First-principles data

Q: What does r2SCAN+rVV10 with HSE06 band edges give for tantalum(V) nitride (001)/gallium selenide (0001) [P6<sub>3</sub>/mmc]?
A: The valence band offset of Ta<sub>3</sub>N<sub>5</sub> with respect to GaSe is 0.359 eV and the conduction band offset of Ta<sub>3</sub>N<sub>5</sub> with respect to GaSe is 0.800 eV.

Q: What does r²SCAN give for monoclinic Ti<sub>2</sub>SrO<sub>5</sub> (C2) (remark: signs depend on the cell's orientation)?
A: The piezoelectric strain coefficient d<sub>34</sub> is 5.5 pC/N and the piezoelectric strain coefficient d<sub>36</sub> is 3.0 pC/N.

Task: estimate the r²SCAN result for Sc3Ga4Al2 (C2/m).
Answer: ρλ product along the least favorable axis 24.1 ×10⁻¹⁶ Ω m²

Task: estimate the r²SCAN result for monoclinic V<sub>2</sub>KTeO<sub>8</sub> (C2/m).
Answer: DOS at the Fermi level (SOC included) 0.20 per eV per atom

Q: What does r²SCAN give for tetragonal Cu<sub>5</sub>Si (pentacopper silicide) (P4/mmm)?
A: The small-sphere absorption in water over the 400–700 nm range is 17 μm²/μm³ and the small-sphere absorption in water over the 700–1350 nm range is 3.2 μm²/μm³.

Q: What does r2SCAN+rVV10 give for monoclinic Tl<sub>2</sub>RbCsCl<sub>4</sub> (P2/m)?
A: The average Bader volume per Cs atom is 37.9 Å³, the average Bader volume per Rb atom is 29.2 Å³, the average Bader volume per Tl atom is 33.4 Å³ and the average Bader volume per Cl atom is 36.1 Å³.

Task: estimate the OFR2 result for Hf4Co2NiPd (Pmm2) (1 + 1 superlattice) (remark: doubtful: it includes the strain energy of another functional's geometry).
Answer: formation enthalpy -0.49 eV/atom

Task: estimate the r²SCAN result for orthorhombic GaIr<sub>2</sub>LaCa (Imm2).
Answer: mean imaginary dielectric constant ε₂ due to interband transitions at wavelengths of 800 to 2500 nm 30

Q: What does r2SCAN+U give for Ca2NiTeO6 (P21/c)?
A: The B/G ratio is 2.05, the speed of sound (longitudinal) is 6.93 km/s, the shear wave velocity is 3.77 km/s, the Debye-averaged speed of sound is 4.20 km/s, the T<sub>Debye</sub> is 553 K and the minimum lattice contribution to the thermal conductivity is 1.6 W/(m K).

Q: What does r²SCAN give for BaMg12 (I4/mmm)?
A: The volume is 25.5 A^3/atom.

Q: What does r²SCAN give for brownmillerite dicalcium aluminate?
A: The static k value is 11.5.

Task: estimate the r²SCAN result for cubic AuPd<sub>7</sub> (Fm-3m).
Answer: stiffness matrix element C<sub>11</sub> 220 GPa, stiffness matrix element C<sub>12</sub> 159 GPa and stiffness matrix element C<sub>44</sub> 77.8 GPa

Task: estimate the r²SCAN result for cubic Ag<sub>3</sub>SeO<sub>4</sub>F (P-43m).
Answer: average Ag Bader charge 0.74 e, average Se Bader charge 2.90 e, average O Bader charge -1.09 e and average F Bader charge -0.76 e

Q: What does r2SCAN+rVV10 give for hexagonal MnK<sub>6</sub>Te<sub>4</sub> (P6<sub>3</sub>mc) (at 300 K)?
A: The median free path ℓ of the phonons that carry heat is 21 nm, the median group speed of heat-conducting phonon modes is 1.4 km/s and the τ<sub>median</sub> of heat-conducting phonons is 12 ps.

Q: What does r2SCAN+rVV10 give for Mg2TeS (R3m)?
A: The tellurium 5s occupation number per atom is 1.8, the barycentre of the filled part of the Te 5s band referenced to the valence band edge E<sub>v</sub> is -10.25 eV, the tellurium 5p occupation number per atom is 5.4, the barycentre of the filled part of the Te 5p band referenced to the valence band edge E<sub>v</sub> is -1.72 eV, the sulfur 3p occupation number per atom is 5.4 and the barycentre of the filled part of the S 3p band referenced to the valence band edge E<sub>v</sub> is -2.88 eV.

Q: What does r2SCAN with HSE06 band edges give for the point defect Sr<sub>Ag</sub> in tetragonal Cu<sub>2</sub>AgAsS<sub>4</sub> (I-42m) (in the growth that favours it most)?
A: The formation energy (E<sub>F</sub> = E<sub>g</sub>/2) is 1.44 eV.

Task: estimate the HSE06 + spin-orbit coupling result for holes in CaZn(AsO4)F (C2/c).
Answer: Seebeck coefficient α for a doping density of 1e+18/cm³ at 900 K 816 μV/K, Seebeck coefficient α for a doping density of 1e+19/cm³ at 900 K 618 μV/K, Seebeck coefficient α for a doping density of 1e+20/cm³ at 900 K 420 μV/K and Seebeck coefficient α for a doping density of 1e+21/cm³ at 900 K 222 μV/K

Q: What does HSE06 give for ZnNiSnF6 (P312)?
A: The max abs(m) in Ni atomic spheres is 1.76 μ_B.

Q: What does r2SCAN + spin-orbit coupling give for p-type conduction in cubic RhBiS (P2<sub>1</sub>3) (remark: The undoped crystal's own electrons and holes change the coefficient by 10 μV/K or more up to 10¹⁹ per cm³ at 600 K and up to 10²⁰ at 900 K, and the second set's often at heavier doping and lower temperature too. Those values hang on the gap, and on giving electrons and holes the same relaxation time. r2SCAN usually makes a gap too narrow. HSE06 gives these bands a gap of 0.74 eV)?
A: The Seebeck coefficient α for a doping density of 1e+18/cm³ at 300 K is 538 μV/K, the Seebeck coefficient α for a doping density of 1e+19/cm³ at 300 K is 342 μV/K, the Seebeck coefficient α for a doping density of 1e+20/cm³ at 300 K is 161 μV/K and the Seebeck coefficient α for a doping density of 1e+21/cm³ at 300 K is 49 μV/K.

Task: estimate the HSE06 + spin-orbit coupling result for p-type conduction in monoclinic BaSe<sub>2</sub>O<sub>5</sub> (barium diselenite) (P2<sub>1</sub>/c) (remark: The holes are so heavy that they may hop rather than move in bands, which the calculation assumes).
Answer: Seebeck coefficient α for a doping density of 1e+18/cm³ at 900 K 822 μV/K, Seebeck coefficient α for a doping density of 1e+19/cm³ at 900 K 624 μV/K, Seebeck coefficient α for a doping density of 1e+20/cm³ at 900 K 425 μV/K and Seebeck coefficient α for a doping density of 1e+21/cm³ at 900 K 226 μV/K

Q: What does r²SCAN give for ScMgIrPt (P4mm)?
A: The average Bader volume per Sc atom is 9.4 Å³, the average Bader volume per Mg atom is 5.1 Å³, the average Bader volume per Ir atom is 24.9 Å³ and the average Bader volume per Pt atom is 24.8 Å³.

Q: What does r²SCAN give for cubic SrGeCl<sub>6</sub> (Fm-3m)?
A: The computed electronic band gap is 2.09 eV.

Task: estimate the HSE06 result for the point defect O<sub>i</sub> in trigonal In<sub>2</sub>Sc<sub>4</sub>O<sub>9</sub> (P-3c1).
Answer: trap level E<sub>t</sub> − E<sub>v</sub> (2+/+) 0.26 eV, trap depth E<sub>c</sub> − E<sub>t</sub> (2+/+) 5.16 eV, trap level E<sub>t</sub> − E<sub>v</sub> (+/0) 0.56 eV, trap depth E<sub>c</sub> − E<sub>t</sub> (+/0) 4.87 eV, trap level E<sub>t</sub> − E<sub>v</sub> (0/2-) 2.99 eV and trap depth E<sub>c</sub> − E<sub>t</sub> (0/2-) 2.43 eV

Q: What does r²SCAN give for monoclinic Ba<sub>2</sub>Te<sub>2</sub>O<sub>5</sub> (Pm)?
A: The index of refraction (polarization at polar angle 8° from z, azimuth 180° from x) is 1.911, the index of refraction for b-polarized light is 1.999 and the index of refraction (polarization at polar angle 82° from z, azimuth 0° from x) is 2.025.

Q: What does r²SCAN give for tetragonal IrCa<sub>2</sub>Ge<sub>2</sub> (P4/mbm)?
A: The colour parameter L* is 71, the a* (CIELAB colour) is 1, the yellowness (b*) is 3 and the chroma C* is 3.

Q: What does GGA-PBEsol give for rhombohedral AuScO<sub>2</sub> (R-3m) (remark: doubtful: two programs disagree under PBEsol)?
A: The average linear CTE at 300 K is 4.910 10⁻⁶/K and the Gruneisen gamma at 300 K is 0.848.

Q: What does r2SCAN+rVV10 with HSE06 band edges give for the point defect W<sub>i</sub> in sphalerite zinc telluride?
A: The zero-phonon line (ZPL) for hole capture at q = 0 is 1.35 eV, the relaxation energy E<sub>rel</sub> (hole capture, initial charge 0) is 0.20 eV, the average phonon energy for hole capture in charge state 0 is 17 meV, the Huang–Rhys factor (lower bound) for hole capture in the 0 charge state is 12.1, the classical barrier height E<sub>b</sub> for nonradiative h⁺ capture at q = 0 is 1.61 eV and the peak emission energy E<sub>em</sub> for hole capture at charge 0 (if radiative) is 1.14 eV.

Q: What does r2SCAN+rVV10 give for silver gallium telluride (101)/cadmium tin arsenide (101), fit 2 (remark: this method missed its lab check)?
A: The valence band offset of AgGaTe<sub>2</sub> with respect to CdSnAs<sub>2</sub> is -0.16 eV and the conduction band offset of AgGaTe<sub>2</sub> with respect to CdSnAs<sub>2</sub> is 0.45 eV.

Task: estimate the r²SCAN result for tetragonal NiCoSc<sub>2</sub> (P4/mmm).
Answer: ε″ (interband, 0.5 eV) 7.0, ε″ (interband, 0.75 eV) 12, ε″ (interband, 1 eV) 17, ε″ (interband, 1.25 eV) 18, ε″ (interband, 1.5 eV) 15 and ε″ (interband, 2 eV) 10

Q: What does r2SCAN+rVV10 give for monoclinic InCuF<sub>6</sub> (C2/m)?
A: The NN Cu–F separation is 1.86 angstrom and the NN In–F separation is 2.06 angstrom.

Task: estimate the HSE06 result for Al vacancy in monoclinic AlNbO4 (C2/m) (remark: further charges may be stable).
Answer: trap level E<sub>t</sub> − E<sub>v</sub> (2+/+) 1.09 eV, trap depth E<sub>c</sub> − E<sub>t</sub> (2+/+) 4.03 eV, trap level E<sub>t</sub> − E<sub>v</sub> (+/-) 1.91 eV, trap depth E<sub>c</sub> − E<sub>t</sub> (+/-) 3.20 eV, trap level E<sub>t</sub> − E<sub>v</sub> (-/3-) 2.18 eV and trap depth E<sub>c</sub> − E<sub>t</sub> (-/3-) 2.94 eV

Q: What does r2SCAN+rVV10 give for Mg2NiP2 (P3)?
A: The formation enthalpy is -0.64 eV/atom.